First-principles data

Within PBEsol, Sn3Ge8Si in P3m1 is found to have a modulus of rigidity (Hill average) of 32.52 GPa, an aggregate Young's modulus Y (VRH) of 82.55 GPa, an elastic tensor component C11 of 103.1 GPa, an elastic tensor component C12 of 43.55 GPa, an elastic tensor component C13 of 28.56 GPa and an elastic tensor component C33 of 130.0 GPa.